crystal	space group	functional	formation energy [eV per atom]
Ga<sub>2</sub>Sr<sub>3</sub>O<sub>6</sub>	#167	HSEsol	-2.56